Calculated properties

We ran DFT-LDA on cadmoselite (cadmium(II) selenide) and found that its cell volume (4 atoms) is 108.0 Å³ and its volume per atom is 26.99 Å³.
We ran r2SCAN+rVV10+SOC on W3Nb (space group Pmm2) and found that its volume of the unit cell (Z = 2) is 132.2 Å³ and its volume per atom is 16.52 Å³.
When Zn3Mg2O5 (space group R3m) is calculated with DFT (PBE), the unit cell volume (hexagonal axes) is 369.1 Å³ and the number of atoms in the cell is 30.
When half-Heusler PtTiGe is calculated with AM05, the unit cell volume is 208.3 Å³ and the number of formula units Z is 4.
We ran r2SCAN+rVV10 on CsTeSe3 (space group P2_1/c) and found that its unit cell volume (20 atoms) is 671.6 Å³.
We ran r2SCAN meta-GGA on PdPbRb2F6 (space group Fm-3m) and found that its unit cell volume (40 atoms) is 752.4 Å³.
When HfAgRbTe3 (space group Cmcm) is calculated with DFT (PBE), the volume of the conventional unit cell (Z = 4) is 787.9 Å³.
We ran r2SCAN meta-GGA on Na2Eu2ZnO5 (space group P3m1) and found that its cell volume (Z = 1) is 140.0 Å³ and its volume per atom is 14.00 Å³.
We ran HSE06 hybrid DFT on Tl3NbO4 (space group I-42m) and found that its unit cell volume is 370.0 Å³ and its number of atoms in the cell is 16.
When Ce2O2Se (cerium oxyselenide) (space group P-3m1) is calculated with MACE-MPA-0 (machine-learned potential), the cell volume is 96.58 Å³ and the number of atoms in the cell is 5.
When Zn3(PO4)2 (trizinc diphosphate) (space group P2_1/c) is calculated with r2SCAN meta-GGA, the cell volume is 290.7 Å³ and the number of formula units Z is 2.
We ran r2SCAN+U on YNbO4 (space group Ima2) and found that its cell volume (24 atoms) is 294.7 Å³.
When Al3RhCu (space group P3m1) is calculated with SOGGA11, the volume of the conventional unit cell is 78.10 Å³ and the number of formula units Z is 1.
We ran DFT (PBE) on AgLi2P (space group P6_3/mmc) and found that its unit cell volume is 125.7 Å³ and its number of formula units Z is 2.
When MoSe2 (molybdenum(IV) selenide) (space group R-3m) is calculated with r2SCAN+rVV10, the volume of the conventional unit cell (hexagonal axes) is 366.2 Å³, the number of formula units Z is 6 and the volume per atom is 20.35 Å³.
When Be2LiKAs2 (space group P6_3/mmc) is calculated with r2SCAN meta-GGA, the conventional cell volume is 226.4 Å³ and the number of atoms in the cell is 12.
We ran DFT (PBEsol) on Ir5Ni3 (space group I-4m2) and found that its unit cell volume is 205.3 Å³ and its number of formula units Z is 2.
We ran r2SCAN meta-GGA on HfZrO4 (hafnium zirconate) (space group P2_1) and found that its cell volume is 135.1 Å³, its number of atoms in the cell is 12 and its volume per atom is 11.26 Å³.
We ran DFT (PBE) on Cu2NBr (space group P-4m2) and found that its volume of the unit cell is 66.95 Å³ and its number of atoms in the cell is 4.
We ran r2SCAN meta-GGA on Zn3Be3P4 (space group Pm) and found that its cell volume (Z = 1) is 159.9 Å³ and its volume per atom is 15.99 Å³.
We ran r2SCAN+rVV10 on TiLiCsBr6 (space group P312) and found that its conventional cell volume is 316.2 Å³ and its number of formula units Z is 1.
We ran HSE06+D3 on AgGaBr4 (space group P-42c) and found that its unit cell volume (Z = 2) is 380.4 Å³.
When Co4Fe5 (space group I4/mmm) is calculated with EAM (force field), the unit cell volume (18 atoms) is 205.1 Å³.
When Li2CSe3 (space group P6_3/mcm) is calculated with AM05, the unit cell volume is 228.7 Å³, the number of atoms in the cell is 12 and the volume per atom is 19.06 Å³.
We ran rev-vdW-DF2 on GaP (gallium monophosphide) (space group P6_3/mmc) and found that its unit cell volume (Z = 2) is 98.88 Å³.
We ran DFT (PBEsol) on Mg2SrSb2O8 (space group P-3) and found that its unit cell volume (13 atoms) is 224.5 Å³.
We ran DFT (PBEsol) on Sr4PSbI2 (space group P2/m) and found that its cell volume V (8 atoms) is 287.8 Å³ and its volume per atom is 35.97 Å³.
When GeSb2Se4 (space group I-4m2) is calculated with DFT-LDA, the volume of the conventional unit cell (Z = 2) is 350.4 Å³.
When beta-copper monochloride is calculated with SevenNet-l3i5+D3(BJ) (machine-learned potential), the unit cell volume is 75.15 Å³ and the number of atoms in the cell is 4.
When PbSr5Se6 (space group P-31m) is calculated with r2SCAN0, the volume of the conventional unit cell is 369.5 Å³ and the number of atoms in the cell is 12.
When Ga5PAs2Sb2 (space group R3m) is calculated with PET-MAD-S 1.6 (machine-learned potential), the volume of the conventional unit cell (hexagonal axes, 30 atoms) is 739.6 Å³.
When ZnYB5O10 (space group P2_1/c) is calculated with r2SCAN meta-GGA, the unit cell volume is 605.9 Å³ and the number of atoms in the cell is 68.